Computed values

1. tetragonal TiSn2Ba3O9 (P4/mmm, no. 123): MACE-MPA-0 (machine-learned potential) unit cell volume 211.7 Å³, number of formula units Z 1, volume per atom 14.11 Å³
2. monoclinic Pb3GeBr6Cl2 (C2/m, no. 12): r2SCAN+rVV10 unit cell volume (24 atoms) 796.8 Å³, volume per atom 33.20 Å³
3. Sc5InN6 (P2/m): DFT (PBE) unit cell volume (12 atoms) 141.5 Å³
4. triclinic Hf24PbSi7O64 (P1, no. 1): DFT (r2SCAN) unit cell volume 1027 Å³, number of atoms in the cell 96, volume per atom 10.70 Å³
5. trigonal TlNO3 (P31, no. 144): DFT (r2SCAN) unit cell volume (Z = 3) 226.3 Å³
6. monoclinic CdSb2F8 (C2/m, no. 12): r2SCAN+rVV10 unit cell volume 334.4 Å³, number of atoms in the cell 22
7. monoclinic Rb6H4ClF (C2/m, no. 12): DFT (PBEsol) unit cell volume 646.2 Å³, number of formula units Z 2
8. monoclinic Cd2Pb2SSe3 (Pm, no. 6): optPBE-vdW unit cell volume 210.8 Å³, number of formula units Z 1, volume per atom 26.35 Å³
9. rhombohedral ZnSb2Te (R3m, no. 160): hybrid DFT (HSE06) unit cell volume (hexagonal axes) 392.5 Å³, number of formula units Z 3
10. tetragonal Al5CoTi (P4/mmm, no. 123): PET-OMat-S (machine-learned potential) unit cell volume 107.7 Å³, number of atoms in the cell 7, volume per atom 15.38 Å³
11. trigonal Zn2InNi2Ca (P-3m1, no. 164): DFT (LDA) unit cell volume 98.26 Å³, number of atoms in the cell 6, volume per atom 16.38 Å³
12. SnGeSeTe (R3m): DFT (LDA) unit cell volume (hexagonal axes, 12 atoms) 311.5 Å³
13. tetragonal Bi3Sn3Pd (I4mm, no. 107): PET-MAD-S 1.6 (machine-learned potential) unit cell volume 375.3 Å³, number of formula units Z 2
14. monoclinic Rh2Si3Bi (P21/m, no. 11): DFT (r2SCAN) unit cell volume 863.0 Å³, number of atoms in the cell 48, volume per atom 17.98 Å³
15. cubic InIrHfMg (F-43m, no. 216): hybrid DFT (HSE06) unit cell volume (Z = 4) 282.1 Å³
16. trigonal Cm2CBr2 (P-3m1, no. 164): r2SCAN+rVV10 unit cell volume 124.7 Å³, number of atoms in the cell 5, volume per atom 24.94 Å³
17. Hf2GeSiO8 (I-4): SevenNet-0 (machine-learned potential) unit cell volume 244.5 Å³, number of formula units Z 2
18. trigonal Ta3NaLi2O9 (P-3m1, no. 164): MACE-MPA-0 (machine-learned potential) unit cell volume 189.1 Å³, number of atoms in the cell 15
19. monoclinic Bi2SnCe (C2/m, no. 12): DFT (r2SCAN) unit cell volume 229.6 Å³, number of atoms in the cell 8
20. rock-salt CdS (Fm-3m, no. 225): PET-OMat-S+D3(BJ) (machine-learned potential) unit cell volume 159.7 Å³, number of atoms in the cell 8, volume per atom 19.97 Å³
21. NaBaBi (P4/nmm): PET-OMat-S (machine-learned potential) unit cell volume (Z = 2) 229.3 Å³
22. trigonal BiCo2Hf (P3, no. 143): r2SCAN+rVV10 unit cell volume (Z = 8) 554.2 Å³, volume per atom 17.32 Å³
23. orthorhombic Al5Cu5Y2 (Pmmm, no. 47): DFT (r2SCAN) unit cell volume 192.5 Å³, number of atoms in the cell 12
24. trigonal ZrLi2F6 (P-31m, no. 162): PET-OMat-S (machine-learned potential) unit cell volume 103.6 Å³, number of atoms in the cell 9